Computed values

According to r²SCAN, BiK2O8PW (Ibca, orthorhombic) has a bulk modulus under hydrostatic loading of 52.5 GPa.
At the r2SCAN+rVV10 level, Cs3Na2P3Sn (Cmce, orthorhombic) shows a bulk modulus under hydrostatic loading of 23.1 GPa.
According to r2SCAN+rVV10, LaMgSb2 (P4/nmm, tetragonal) has a bulk modulus under hydrostatic loading of 54.3 GPa.